First-principles data

delafossite AgInO2 (R-3m), Re substituting for Ag, 1 in 7 by BLYP → total spin magnetic moment of the cell 4.074 Bohr magnetons, maximum atom-resolved spin moment 3.270 Bohr magnetons
SnAg2BaTeSe3 (-111) (P1), Se termination above Se and AgSn, from the bulk band edges by r2SCAN+rVV10 → surface ionisation energy 4.6 eV
ZrS2 (P63mc), +1% isotropic strain within the (0001) plane by HSE06+D3 → volume per atom 24 Å3/atom
CaLaFeTaO6 (Pc), at 300 K by r2SCAN+U → wavenumber below which vibrational modes carry 50% of the heat current 50 cm-1, wavenumber below which vibrational modes carry 90% of the heat current 195 cm-1
Y4MnFe2AlO12 (P21/c) by r²SCAN → volume per atom 11 Å3/atom
Cd5PbS6 (R3) by HSE → volume per atom 27 Å3/atom
Ag2TlLiBr6 (R3) by r2SCAN+rVV10 → E_form -0.7 eV/atom
PdCo2K2O6 (C2/m) by r2SCAN+U → electron DOS mass m_de 7.2 m₀, N_C (300 K) 4.9e+20 cm⁻³, gap to the next-higher conduction band 0.02 eV, valence-band hole effective mass 3.6 m₀, m_h* (DOS) 11 m₀, VB effective density of states at 300 K 8.9e+20 cm⁻³
WRbCs2Br6 (Fm-3m) by EV93 → DOS within ~0.2 eV of E_F 1.467 states/eV per atom
perovskite InGdO3 by r²SCAN → average on-site harmonic force constant for gadolinium 204 N/m, average on-site harmonic force constant for indium 283 N/m, average on-site harmonic force constant for oxygen 163 N/m
crystalline HfMoN2 on an a-HfSiO4 substrate, interfacial oxygen 4.5 nm⁻² by r2SCAN with HSE06 band edges (remark: a learned potential made the glass; doubtful) → hole injection barrier 3.826 eV
AgCoS2 (P63/mmc) by r²SCAN → silver phonon band centre 84 cm-1, cobalt phonon band centre 271 cm-1, sulfur phonon band centre 316 cm-1
AlIn2YS6 (C2/c) by r2SCAN+rVV10 shifted to the HSE06 gap → lowest photon energy with direct absorption coefficient α_dir ≥ 1 μm⁻¹ 3.11 eV, calculated absorption threshold measured from the band-gap energy 0.36 eV, lowest photon energy with direct absorption coefficient α_dir ≥ 10 μm⁻¹ 3.52 eV, α_dir(589 nm) 0.00 per μm, ideal solar cell efficiency η (thickness L = 0.5 μm, direct absorption) 3.7 %
SrTa4O11 (P6322) by r²SCAN → centre of the most intense infrared absorption band 266 cm-1, integrated intensity of the strongest infrared absorption band 4026 km/mol, total integrated IR intensity 27153 km/mol, frequency of the highest polar LO mode 894 cm-1
CdMgSe2 (R3m) by r²SCAN → non-SOC r2SCAN band gap 1.90 eV
AgPtCaGe2 (I-4m2) by MN15-L → DOS within ~0.2 eV of E_F 0.435 states/eV per atom
β-VO5S (Pnma) by r2SCAN+U → hole effective mass along b 6.3 m₀, effective mass of holes in the a direction 19 m₀, c-axis hole mass m_h,c 31 m₀
HfLa3Sb5 (P63/mcm) by r2SCAN+rVV10 → average QTAIM charge of La 1.50 e, average QTAIM charge of Hf 1.37 e, average QTAIM charge of Sb -1.17 e
InPdHf (P63/mmc) by WC → calculated E_gap 0.0 eV
CuNiZr (Cmcm) by r²SCAN → spectral width of the indefinite-permittivity range 0.00 eV, average interband contribution to Im(ε) in the 800–2500 nm range 37
H8TiN2F6 (P-3m1) by rev-vdW-DF2 → calculated E_gap 4.8 eV
CoNiY2O6 (P21/c) by r2SCAN+U → Y-site V_zz -6.55 ×10²¹ V/m², quadrupole asymmetry parameter for yttrium 0.15, Ni-site V_zz 1.75 ×10²¹ V/m², quadrupole asymmetry parameter for nickel 1, Ni NQCC (absolute value) 6.86 MHz, highest nuclear quadrupole resonance frequency of nickel 3.96 MHz
Rb3CrF6 (Fm-3m) by r2SCAN+U (remark: has imaginary modes; without LO-TO splitting) → highest phonon wavenumber at q = 0 (without LO–TO splitting) 555 cm-1
Cu2BSe3 (Cmc21) by r²SCAN → reflectivity at 450 nm 21 %, reflectivity at 550 nm 15 %, reflectivity at 633 nm 8 %, reflectivity at 650 nm 7 %
OsSrO5 (Cc) by HSE → calculated E_gap 2.8 eV
Sn2Ga2Ba3 (Immm), 119Sn Mössbauer spectrum by r²SCAN → δ(Sn) relative to CaSnO3 or SnO2 1.93 mm/s, Mössbauer quadrupole splitting of tin 1.02 mm/s, Sn-site V_zz -11.0 ×10²¹ V/m², quadrupole asymmetry parameter for tin 0.86
Ga3RhScY2Ge2 (Amm2) by r²SCAN → absorptive part of the interband relative permittivity at 0.5 eV 20, absorptive part of the interband relative permittivity at 0.75 eV 10, absorptive part of the interband relative permittivity at 1 eV 10, absorptive part of the interband relative permittivity at 1.25 eV 20, absorptive part of the interband relative permittivity at 1.5 eV 24, absorptive part of the interband relative permittivity at 2 eV 20
C7H6MnN4O2 (P21/c) by r2SCAN+rVV10 → average Bader volume of Mn 9.9 Å^3, average Bader volume of C 9.5 Å^3, average Bader volume of O 15.1 Å^3, average Bader volume of N 13.0 Å^3, average Bader volume of H 5.2 Å^3
F-43m BAs(110) on Imma Ca3GeO(121) by r2SCAN+rVV10 → interfacial work of separation 0.928 J/m2, closest atomic contact across the interface 2.87 Å
S6O18 (R-3) by r2SCAN+D4 → E_form -1.1 eV/atom [measured: SO3 (β, P21/c): formation enthalpy -454.5 kJ/mol, or -1.178 eV/atom (298 K)]
Y2Ir2Si2C (C2/m) by r²SCAN → G 87.1 GPa, Young's modulus E 219 GPa, Poisson ratio (ν) 0.26, mass per unit volume 8.95 g/cc, K 151 GPa, universal anisotropy index (5G_V/G_R + K_V/K_R − 6) 0.16
InZn2Ca3 (P4/mmm) by r²SCAN → λ_dip (reflectance) 620 nm, dip reflectivity R_dip 53 %